{"formula": "CaZnBi", "sg": "I4/mmm, No. 139", "xc": "optB86b-vdW", "unit cell volume [Å³]": 309.6, "number of atoms in the cell": 12}
{"formula": "Pd₅Tl", "sg": "Cmmm, No. 65", "xc": "PET-OMat-S (machine-learned potential)", "unit cell volume (12 atoms) [Å³]": 196.9}
{"formula": "Cs2PbSnI6", "sg": "Pmc21", "xc": "SevenNet-0 (machine-learned potential)", "unit cell volume (Z = 2) [Å³]": 972.1}
{"formula": "RhPtNiAl₃", "sg": "P4mm, No. 99", "xc": "DFT-PBEsol", "unit cell volume [Å³]": 78.44, "number of formula units Z": 1, "volume per atom [Å³]": 13.07}
{"formula": "K2PdO2", "sg": "Immm", "xc": "PW91", "unit cell volume [Å³]": 178.0, "number of atoms in the cell": 10}
{"formula": "tsumoite (bismuth monotelluride)", "xc": "PBE+D3(BJ)", "unit cell volume [Å³]": 404.0, "number of formula units Z": 6}
{"formula": "KCuZrSe₃", "sg": "Cmcm, No. 63", "xc": "DFT-r2SCAN", "unit cell volume [Å³]": 584.2, "number of formula units Z": 4, "volume per atom [Å³]": 24.34}
{"formula": "SrPb₂NiO₆", "sg": "R3, No. 146", "xc": "r2SCAN+U", "unit cell volume (hexagonal axes) [Å³]": 406.8, "number of formula units Z": 3}
{"formula": "TaMo", "sg": "Cmmm, No. 65", "xc": "PET-OMAD-S (machine-learned potential)", "unit cell volume (Z = 2) [Å³]": 65.44, "volume per atom [Å³]": 16.36}
{"formula": "GaAsO₄ (gallium orthoarsenate)", "sg": "P-42₁m, No. 113", "xc": "DFT-r2SCAN", "unit cell volume (12 atoms) [Å³]": 113.8, "volume per atom [Å³]": 9.480}
{"formula": "ordered Hf₀.₂₅Zr₀.₇₅C", "sg": "Pm-3m, No. 221", "xc": "DFT-r2SCAN", "unit cell volume (8 atoms) [Å³]": 103.4}
{"formula": "Sr₂LuNbO₆ double perovskite", "xc": "DFT-r2SCAN", "unit cell volume [Å³]": 275.4, "number of atoms in the cell": 20}
{"formula": "BaSr2Sb2", "sg": "Cmc21", "xc": "PBE+D3", "remark": "doubtful: it relaxed to a cell whose proportions differ from the given one's by over 8%", "unit cell volume (20 atoms) [Å³]": 819.0, "volume per atom [Å³]": 40.95}
{"formula": "Rb₂CdPaSe₄", "sg": "P2/m, No. 10", "xc": "r2SCAN+rVV10", "unit cell volume (Z = 1) [Å³]": 243.0, "volume per atom [Å³]": 30.37}
{"formula": "Pt5CdSb", "sg": "P4/mmm", "xc": "DFT-r2SCAN", "unit cell volume (7 atoms) [Å³]": 122.1}
{"formula": "HoNi3Ge7", "sg": "R-3c", "xc": "DFT-PBE", "unit cell volume (hexagonal axes, Z = 6) [Å³]": 1069, "volume per atom [Å³]": 16.20}
{"formula": "luzonite-type In₀.₂₅Ga₀.₇₅As", "xc": "DFT-r2SCAN", "unit cell volume [Å³]": 193.1, "number of atoms in the cell": 8, "volume per atom [Å³]": 24.14}
{"formula": "NaLi₂Rh₃O₆", "sg": "C2/m, No. 12", "xc": "DFT-r2SCAN", "unit cell volume [Å³]": 237.7, "number of atoms in the cell": 24, "volume per atom [Å³]": 9.904}
{"formula": "CoWO₃(BO₃)", "sg": "P-3, No. 147", "xc": "r2SCAN+U", "unit cell volume (Z = 2) [Å³]": 182.9}
{"formula": "Lu₂Rh₅B₄", "sg": "Fmmm, No. 69", "xc": "DFT-r2SCAN", "unit cell volume [Å³]": 580.0, "number of formula units Z": 4, "volume per atom [Å³]": 13.18}
{"formula": "NaSnN", "sg": "P6₃mc, No. 186", "xc": "PET-MAD-S 1.6+D3(BJ) (machine-learned potential)", "unit cell volume [Å³]": 102.2, "number of atoms in the cell": 6, "volume per atom [Å³]": 17.03}
{"formula": "Fe₅Al₄Ge", "sg": "P4/mmm, No. 123", "xc": "DFT-r2SCAN", "remark": "doubtful", "unit cell volume [Å³]": 119.4, "number of formula units Z": 1, "volume per atom [Å³]": 11.94}
{"formula": "CsPt2In", "sg": "C2/c", "xc": "DFT-r2SCAN", "unit cell volume [Å³]": 412.0, "number of atoms in the cell": 16}
{"formula": "Cd₃SeTe₂", "sg": "Imm2, No. 44", "xc": "PET-MAD-S 1.6 (machine-learned potential)", "unit cell volume (Z = 2) [Å³]": 396.3}
{"formula": "NaLiTa2O6", "sg": "R3", "xc": "MACE-MPA-0 (machine-learned potential)", "unit cell volume (hexagonal axes, 30 atoms) [Å³]": 375.6, "volume per atom [Å³]": 12.52}
{"formula": "MnPdNiAl", "sg": "P4mm", "xc": "DFT-PBE", "unit cell volume (4 atoms) [Å³]": 54.23}
{"formula": "Sn₁₅CH₆₄", "sg": "P1, No. 1", "xc": "rev-vdW-DF2", "unit cell volume [Å³]": 1265, "number of atoms in the cell": 80, "volume per atom [Å³]": 15.81}
{"formula": "Pr₂Co₅B₂", "sg": "Cmcm, No. 63", "xc": "DFT-r2SCAN", "unit cell volume [Å³]": 943.2, "number of atoms in the cell": 72, "volume per atom [Å³]": 13.10}
{"formula": "Ba4AlInSn2Sb2", "sg": "Pm", "xc": "PET-OMAD-S (machine-learned potential)", "unit cell volume [Å³]": 359.4, "number of atoms in the cell": 10}
{"formula": "Hf₅Ga₂N₃", "sg": "R-3m, No. 166", "xc": "DFT-r2SCAN", "unit cell volume (hexagonal axes, Z = 3) [Å³]": 435.0, "volume per atom [Å³]": 14.50}
{"formula": "Ru4Ni3", "sg": "C2/m", "xc": "DFT-PBEsol", "unit cell volume (14 atoms) [Å³]": 170.1}
{"formula": "Ba₃SrLu₂Bi₂O₁₂", "sg": "P-4m2, No. 115", "xc": "DFT-r2SCAN", "unit cell volume [Å³]": 307.4, "number of atoms in the cell": 20}